Computed values

Crystal, Space group, Method, Result
orthorhombic lanthanum tungsten oxide LaWO₄, Cmmm, DFT-PBEsol, unit cell volume (Z = 2) 171.3 Å³; volume per atom 14.27 Å³
orthorhombic Sc₆Ir₅Pt intermetallic, Cmmm, DFT (r2SCAN), unit cell volume (24 atoms) 401.7 Å³; volume per atom 16.74 Å³
tetragonal Mg₂LaZn₄ intermetallic, I4/mmm, DFT-PBEsol, unit cell volume (14 atoms) 264.1 Å³
tetragonal chromium tantalum nitride CrTaN₂, P4/mmm, DFT-PBE, unit cell volume (Z = 1) 39.99 Å³
orthorhombic praseodymium ruthenium boride PrRu₂B, Pnma, DFT (r2SCAN), unit cell volume 253.9 Å³; number of atoms in the cell 16; volume per atom 15.87 Å³
alpha-tungsten disilicide, -, RPBE, unit cell volume 83.04 Å³; number of formula units Z 2
orthorhombic silver tin indium selenide AgSnInSe₃, Cmcm, PET-MAD-S 1.6+D3(BJ) (machine-learned potential), unit cell volume (24 atoms) 591.4 Å³
monoclinic bismuth selenoiodide, P2₁/m, DFT (LDA), unit cell volume 199.4 Å³; number of atoms in the cell 6
trigonal Al1 Ni4 P1 Se4, P3̄m1, r2SCAN+rVV10, unit cell volume 348.6 Å³; number of atoms in the cell 20
hexagonal trinickel phosphide, P6₃/mmc, DFT-PBEsol, unit cell volume 82.20 Å³; number of atoms in the cell 8
tetragonal F2 Ge1 Se1, I4̄m2, r2SCAN+D4, unit cell volume 300.6 Å³; number of formula units Z 4
Nb, Fd-3m, PET-MAD-S 1.6 (machine-learned potential), unit cell volume (24 atoms) 447.2 Å³; volume per atom 18.63 Å³
spinel trinickel tetrasulfide, -, PET-OMat-S (machine-learned potential), unit cell volume 838.0 Å³; number of formula units Z 8
tetragonal praseodymium arsenate, I4₁/amd, DFT (r2SCAN), unit cell volume 350.9 Å³; number of formula units Z 4
BaBi2O6, P-31m, r2SCANh, unit cell volume 155.6 Å³; number of atoms in the cell 9
orthorhombic MnGa intermetallic, Cmcm, HISS, unit cell volume (8 atoms) 134.6 Å³
cubic rhodium telluride Rh₂Te, Fm3̄m, DFT (r2SCAN), unit cell volume 217.0 Å³; number of atoms in the cell 12
cotunnite-type lead bromide, -, DFT-PBEsol, unit cell volume (Z = 4) 357.5 Å³; volume per atom 29.80 Å³
Ni2SbP, P-3m1, r2SCAN+rVV10, unit cell volume 123.9 Å³; number of formula units Z 2
rhombohedral tungsten niobium carbide WNbC, R3m, DFT-PBEsol, "unit cell volume (hexagonal axes, Z = 3) 117.1 Å³"
LiF, Fm-3m, DFT-PBE, unit cell volume (Z = 4) 67.20 Å³
beta-BiI, C2/m, r2SCAN+D3, unit cell volume (16 atoms) 654.7 Å³
rhombohedral Mg1 S1 Se1 Sn1, R3m, MACE-MPA-0 (machine-learned potential), "unit cell volume (hexagonal axes, 12 atoms) 278.6 Å³"
orthorhombic hafnium zirconium tin oxide HfZr₂SnO₈, Amm2, MACE-MPA-0 (machine-learned potential), unit cell volume (24 atoms) 280.1 Å³